Simulation summary

* C14H18O2 (P-1): r²SCAN+rVV10 electron band mass 8.90 m_e
* Nb3Mo(PO4)6 (R3): r²SCAN+U electric field gradient Vzz at Mo 0.49 ×10²¹ V/m², EFG asymmetry (Mo) 0.00, magnitude of e²qQ/h at the Mo site 0.258 MHz, highest NQR transition frequency for Mo 0.077 MHz
* RhAu3Zn4 (P4/mmm): r2SCAN average interband ε₂ between 800 and 2500 nm 44
* ZrSnO₄ (#65): r2SCAN static εr 18.4
* Ba2Ni2Ag (Immm): r2SCAN position of the reflectivity dip 600 nm, reflectance at the local minimum of the reflection spectrum 49 %
* Ti2V4O9 (P-3c1): r²SCAN+U wavenumber of the softest optical phonon 103 cm⁻¹
* Ag2InAlO4 (P-3m1), N on O's site, site 2d at 1/3 2/3 0.09, in equilibrium with the phases into which the crystal would decompose: r²SCAN with HSE06 band edges (remark: further charges may be stable) formation energy for EF in the middle of the band gap 5.02 eV
* melt-quenched amorphous Ga₁₇Ge₁₄Se₅₇Te₁₂: r²SCAN+rVV10 (remark: a learned potential made the glass) density 4.61 g/cm^3
* TaWMoP₃ (#146): SG4 density of electronic states g(E) within roughly 0.4 eV on either side of the Fermi level 0.452 states/eV per atom
* AlGeTe₃ (#162), CB electrons: r²SCAN + SOC (remark: The undoped crystal's own electrons and holes change the coefficient by 10 μV/K or more up to 10¹⁸ per cm³ at 900 K, and the second set's often at heavier doping and lower temperature too. Those values hang on the gap, and on giving electrons and holes the same relaxation time. r2SCAN usually makes a gap too narrow. HSE06 gives these bands a gap of 1.39 eV) largest ratio of power factor to scattering time at 300 K 24 ×10¹⁰ W/(m K² s), largest ratio of power factor to scattering time at 600 K 57 ×10¹⁰ W/(m K² s), largest ratio of power factor to scattering time at 900 K 84 ×10¹⁰ W/(m K² s)
* Ca4Y3ScTe8 (R-3m): r²SCAN+rVV10 occupied Te 5p band center relative to the Fermi level -4.26 eV
* Mg2Pt5Au (Pbam): r2SCAN electric field gradient Vzz at Mg -0.15 ×10²¹ V/m², EFG asymmetry (Mg) 0.94, magnitude of e²qQ/h at the Mg site 0.719 MHz, highest NQR transition frequency for Mg 0.192 MHz